First-principles data

NaC₉ in Cmmm, #65; r2SCAN+rVV10; unit cell volume: 427.6 Å³; number of atoms in the cell: 40